formula; symmetry; system; functional; remark; result
Eu2 O2 Se1; P-3m1; -3% axial strain in the [11-20] direction; SevenNet-l3i5 (machine-learned potential); -; softest optical mode frequency at q = 0 (negative if unstable) 88.54 cm-1
Hf3 O8 Si1; I-42m; -; PBEsol; -; softest optical mode frequency at q = 0 (negative if unstable) 88.71 cm-1
Hf1 Pt2 Se8 Sn1; P2/m; -2.4% axial strain in the [100] direction; rVV10; -; softest optical mode frequency at q = 0 (negative if unstable) -68.10 cm-1
Al1 Ga1 In4 N6; P3m1; -; GFN1-xTB (tight binding); -; softest optical mode frequency at q = 0 (negative if unstable) 35.55 cm-1
Mg1 O6 Sc2 Zn2; R3m; at the lattice parameters of MgZn₂In₂O₆; r2SCAN; -; "softest optical mode frequency at q = 0 (negative if unstable) 74.17 cm-1; orientationally averaged electronic relative permittivity ε_r,∞ 3.880; polarization-averaged long-wavelength refractive index 1.970; birefringence (n_e − n_o) -0.046"
Ba2RuRhSi2; P-4m2; -; r2SCAN; doubtful: it relaxed to a cell whose proportions differ from the given one's by over 8%; softest optical mode frequency at q = 0 (negative if unstable) 62.05 cm-1
C18H12ClN3O3; P-1; -; SevenNet-0+D3(BJ) (machine-learned potential); -; softest optical mode frequency at q = 0 (negative if unstable) 27.92 cm-1
In4 P1 Sb3; Cm; +2% strain along [001], no Poisson relaxation; r2SCAN; doubtful: differences from other cells or methods may come from unequal k-meshes, smearings or other settings; softest optical mode frequency at q = 0 (negative if unstable) 31.79 cm-1
In1 Mg1 N1 Sc2; P4/mmm; -; MACE-MPA-0 (machine-learned potential); -; softest optical mode frequency at q = 0 (negative if unstable) 108.5 cm-1
MgIrGa; I4mm; -; HSE06; -; softest optical mode frequency at q = 0 (negative if unstable) 172.4 cm-1
As2 Cl1 F1 H8; F-43m; -; PBEsol; -; "softest optical mode frequency at q = 0 (negative if unstable) -131.7 cm-1; orientationally averaged electronic relative permittivity ε_r,∞ 3.804; polarization-averaged long-wavelength refractive index 1.950; birefringence (n_e − n_o) 0.000"
Ag2 Cl3 Cs1; Immm; -; SevenNet-0+D3(BJ) (machine-learned potential); -; softest optical mode frequency at q = 0 (negative if unstable) 24.18 cm-1